Simulation summary

formula & space group & theory & result \\
\hline
BiSb₃SeTe₅ & R3m, no. 160 & PBE+D3(BJ) & unit cell volume (hexagonal axes) 930.9 Å³; number of formula units Z 3 \\
LiTiRhSi & F-43m, no. 216 & LDA & cell volume 200.8 Å³; number of atoms in the cell 16 \\
Sn₂SSe & Pmm2, no. 25 & PET-OMat-S (machine-learned potential) & conventional cell volume (4 atoms) 107.1 Å³ \\
MgZn₃STe₃ & Amm2, no. 38 & PBEsol & conventional cell volume 428.3 Å³; number of formula units Z 2; volume per atom 26.77 Å³ \\
Cu & - & GFN1-xTB (tight binding) & cell volume (4 atoms) 55.90 Å³ \\
Hf₂MoAu & P4/mmm, no. 123 & r²SCAN & unit cell volume (4 atoms) 74.87 Å³ \\
LaRhGe₃ & I4mm, no. 107 & r²SCAN & cell volume 198.5 Å³; number of atoms in the cell 10 \\
Zn₂Ta₃O₈ & C2/m, no. 12 & MACE-MPA-0 (machine-learned potential) & unit cell volume 324.5 Å³; number of atoms in the cell 26 \\
Ra₂Sb₂Te₃ & R-3m, no. 166 & rev-vdW-DF2 & unit cell volume (hexagonal axes) 954.9 Å³; number of formula units Z 3 \\
AlSb & P6₃/mmc, no. 194 & LDA & conventional cell volume (4 atoms) 91.04 Å³; volume per atom 22.76 Å³ \\
LaZrGe & P4/nmm, no. 129 & HSE06 & unit-cell volume 156.1 Å³; number of atoms in the cell 6; volume per atom 26.02 Å³ \\
Mg₂AlIn₃O₈ & R-3m, no. 166 & PBEsol & unit cell volume (hexagonal axes) 503.9 Å³; number of atoms in the cell 42; volume per atom 12.00 Å³ \\
HgBiO2 & P4mm & PET-MAD-S 1.6 (machine-learned potential) & cell volume V (4 atoms) 74.14 Å³; volume per atom 18.54 Å³ \\
Ge₂SO₃ & P2₁, no. 4 & LDA & cell volume V 192.7 Å³; number of atoms in the cell 12; volume per atom 16.06 Å³ \\
TiTaW₂ & F-43m, no. 216 & HISS+SOC & unit cell volume 261.0 Å³; number of formula units Z 4; volume per atom 16.31 Å³ \\
BaCuZnPTe & Pnma & HSE06+D3 & unit cell volume (20 atoms) 445.4 Å³ \\